First-principles data

Within r2SCAN meta-GGA, Mg<sub>6</sub>Zn<sub>6</sub>In [Immm, no. 71] is found to have a NN Zn–Zn separation of 2.63 Å, a NN Mg–Zn separation of 2.82 Å and a NN Mg–In separation of 3.08 Å.
ZrAgAl [P-6m2, no. 187] (uniaxial strain ∥ [0001]: +0.75%) was studied in HSE06 hybrid DFT, where its near-Fermi-level density of states (DOS, window half-width ≈ 0.2 eV) equals 0.448 states/eV per atom, its mean magnitude of the group velocity on the Fermi surface equals 5.038 10⁵ m/s, its total energy per atom referenced to zero strain equals 0.478 meV per atom and its longitudinal stress in uniaxial tension (+) or compression (−) equals 0.738 GPa.
Within r²SCAN+U shifted to the HSE06 gap, Mg<sub>4</sub>FeO<sub>5</sub> [P-1, no. 2] is found to have a long-wavelength refractive index of 1.79, a high-frequency dielectric constant of 3.21, a n at 589 nm of 1.82, a birefringence in the long-wavelength limit of 0.010, a Δn(589 nm) of 0.012 and a V<sub>d</sub> of 46.
Within r²SCAN with HSE06 band edges, a C substitutional on O in Li<sub>2</sub>PdO<sub>2</sub> [Immm, no. 71] (at the defect's most favorable μ limit) (remark: further charges may be stable) is found to have a formation energy (E<sub>F</sub> = E<sub>g</sub>/2) of 5.67 eV.
Within r2SCAN meta-GGA, TiAuZn [P6<sub>3</sub>/mmc, no. 194] is found to have a principal EFG component V<sub>zz</sub> at the Ti site of -4.51 ×10²¹ V/m², an EFG asymmetry parameter η at the Ti site of 0.05, an abs(C<sub>Q</sub>) for Ti of 27.0 MHz, a Ti NQR frequency ν<sub>NQR</sub> (highest line) of 5.78 MHz, a principal EFG component V<sub>zz</sub> at the Zn site of 6.78 ×10²¹ V/m² and an EFG asymmetry parameter η at the Zn site of 0.02.
MnMoP<sub>2</sub> [P6<sub>3</sub>/mmc, no. 194] was studied in HSE06 hybrid DFT (remark: doubtful), where its Voigt–Reuss–Hill shear modulus equals 67.07 GPa, its polycrystalline Young's modulus (Hill) equals 171.3 GPa, its elastic stiffness coefficient c<sub>11</sub> equals 204.2 GPa, its elastic stiffness coefficient c<sub>12</sub> equals 85.06 GPa, its elastic stiffness coefficient c<sub>13</sub> equals 93.30 GPa and its elastic stiffness coefficient c<sub>33</sub> equals 199.5 GPa.
Within r2SCAN meta-GGA, Ag2CdGeO4 [I-4] (remark: has imaginary modes; may be too low, without LO-TO splitting) is found to have a largest phonon frequency in the Brillouin zone of 732 cm^-1.
Within r²SCAN+rVV10, InGeTe<sub>3</sub> [P-31m, no. 162] (600 K) is found to have a 50% quantile of the κ<sub>L</sub>-weighted phonon frequency distribution of 28 cm^-1 and a 90% quantile of the κ<sub>L</sub>-weighted phonon frequency distribution of 56 cm^-1.
Tl<sub>2</sub>MnCl<sub>4</sub> [P2<sub>1</sub>/m, no. 11] was studied in r²SCAN+U+rVV10 shifted to the HSE06 gap, where its long-wavelength refractive index equals 1.94, its high-frequency dielectric constant equals 3.77, its n at 589 nm equals 2.00, its birefringence in the long-wavelength limit equals 0.073, its Δn(589 nm) equals 0.082 and its V<sub>d</sub> equals 24.
Within BEEF-vdW, a neutral Ga-site vacancy (site 1 of 3) in Ba<sub>2</sub>PdAu<sub>3</sub>Ga<sub>4</sub> [P-4m2, no. 115] (30-atom supercell, elemental reference states) (remark: doubtful: it includes the strain energy of another functional's geometry) is found to have a formation enthalpy of 0.63 eV.
Within r2SCAN meta-GGA, La<sub>3</sub>YLu<sub>2</sub>O<sub>9</sub> [P3m1, no. 156] (uniaxial strain ∥ [0001]: +1.5%) is found to have an atomic volume of 14.8 Å³ per atom.
Within r²SCAN with HSE06 band edges, a Si substitutional on N in Ca<sub>3</sub>VN<sub>3</sub> [Cmcm, no. 63] (Wyckoff position 8g (0.19, 0.62, 0.25)) is found to have a 0–0 transition energy for hole capture starting from charge state -1 of 1.04 eV, a d<sub>FC</sub> (hole capture, initial charge state -1) of 0.27 eV, a mean phonon energy ħω for hole capture at q = -1 of 60 meV, a lower bound on the electron–phonon coupling strength (Huang–Rhys S) for hole capture at defect charge -1 of 4.5, a classical activation barrier to radiationless hole capture at a centre of charge -1 of 0.54 eV and an emission maximum assuming radiative hole capture by a center of charge -1 of 0.77 eV.
Sc4ZrFe5 [P4/mmm] was studied in DFT-LDA, where its near-Fermi-level density of states (DOS, window half-width ≈ 0.2 eV) equals 1.220 states/eV per atom, its DOS spin polarization near E<sub>F</sub> equals -50.41 % and its largest atomic spin magnetic moment equals 0.810 μB.
RbNbBr<sub>6</sub> [F-43m, no. 216] was studied in r²SCAN+rVV10, where its distance to the convex hull equals 30 meV per atom, its atomisation energy per atom equals 3.32 eV/atom and its ρ equals 3.87 g/cm^3.
Within r2SCAN meta-GGA, AgTa4S8 [P3m1] (remark: the magnetic order is undecided) is found to have a max. atomic moment of 0.23 μB, a magnetisation μ<sub>0M</sub> of 0.00 T, a Fermi-level spin polarization magnitude of 0.00 % and a FM stabilisation energy against the most favourable competing order of -3 meV per magnetic atom.
Within r²SCAN + SOC, electrons in PdSnSe4 [C2/m] (remark: The undoped crystal's own electrons and holes change the coefficient by 10 μV/K or more up to 10¹⁹ per cm³ at 300 K, up to 10²⁰ at 600 K and up to 10²⁰ at 900 K, and the second set's often at heavier doping and lower temperature too. Those values hang on the gap, and on giving electrons and holes the same relaxation time. r2SCAN usually makes a gap too narrow. HSE06 gives these bands a gap of 0.32 eV) is found to have a maximum power factor divided by relaxation time at 300 K of 23 ×10¹⁰ W/(m K² s), a maximum power factor divided by relaxation time at 600 K of 60 ×10¹⁰ W/(m K² s) and a maximum power factor divided by relaxation time at 900 K of 81 ×10¹⁰ W/(m K² s).
Holes trapped by the film itself in amorphous SiO (atomic ratio Si:O = 33.3:66.7) was studied in HSE06 hybrid DFT (remark: this method failed its lab check; a learned potential made the glass; HSE06 spreads holes too much in silica; often metastable), where its σ of ε(+2/0) − E<sub>VBM</sub> over sites equals 0.09 eV.
ScCrC<sub>2</sub> [P6<sub>3</sub>/mmc, no. 194] was studied in r2SCAN meta-GGA, where its E<sub>form</sub> equals -0.39 eV/atom.
BaMgPtGe<sub>2</sub> (100) [I-4m2, no. 119] (thickness t = 6.6 Å) was studied in DFT-LDA (remark: doubtful: it includes the strain energy of another functional's geometry), where its surface energy equals 1.01 J m-2.
A neutral Pd-site vacancy in Hf<sub>2</sub>PdH<sub>2</sub> [I4/mmm, no. 139] (25-atom supercell, elemental reference states) was studied in r2SCAN meta-GGA, where its formation enthalpy equals 2.47 eV.
Ti4AlN3 [P63/mmc] was studied in PBEsol+DMFT, where its max. long-lived d moment (PM state) equals 0.064 μB, its largest unscreened (instantaneous) d-shell local moment equals 1.537 μB and its quasiparticle mass enhancement equals 1.175.
Within r²SCAN+rVV10, P42/mnm MoO2(101) on I-42d AgAlTe2(101) is found to have a shortest distance across the interface of 1.77 Å and an interface dipole potential of -1.34 eV.
NiRh<sub>2</sub>Zn [I-4m2, no. 119] was studied in r2SCAN meta-GGA, where its bulk modulus B equals 221 GPa.
A neutral Pb-on-Hg antisite in Pb2HgS2I2 [C2/m] (35-atom cell, from the pure elements) was studied in HSE06 hybrid DFT (remark: doubtful: it includes the strain energy of another functional's geometry), where its formation enthalpy equals 0.13 eV.